D022 vanadium trialuminide
functional: GGA-PBE
mean Fermi velocity: 2.150 10⁵ m/s

EuCu3O4 (space group Pm-3n)
functional: r²SCAN
net magnetic moment: 0.00 μB/atom

ZnCrO4 (space group Cmcm)
functional: r²SCAN+rVV10
change of the mean refractive index with pressure: 11.27 10⁻³ per GPa
largest stress-optic coefficient: 6.2 per TPa
largest acousto-optic figure of merit for longitudinal sound: 8.10 10⁻¹⁵ s³/kg
largest Brillouin figure n⁷p²/ρv: 512 10⁻⁹ m² s/kg

HfMoS3Te (space group P3m1), Va_S^{×} (site 3 of 3), 24-atom cell
functional: rev-vdW-DF2
mean outward shift of the defect site's first shell of neighbours: 0.021 Å
largest shift of a host atom: 0.113 Å

B2 ZrRu (space group Pm-3m), at 8 GPa
functional: GGA-PBEsol
density of states within about 0.2 eV of the Fermi level: 0.301 states/eV per atom
mean Fermi velocity: 7.355 10⁵ m/s
Drude plasma energy (mean over directions): 5.269 eV
resistivity times mean free path, ρλ (mean over directions): 14.36 10⁻¹⁶ Ω m²

Ti2TaMo (space group F-43m)
functional: r²SCAN+rVV10
net magnetic moment: 0.55 μB/atom

CsCdSb (space group P6_3/mmc)
functional: HSE
calculated least direct gap: 0.75 eV

YFeC (space group P4_2/mmc)
functional: r²SCAN
largest atomic moment: 2.14 μB
magnetisation: 0.00 T
size of the spin polarisation at Fermi level: 0.0 %
lead of parallel spins over the best other order: -209 meV per magnetic atom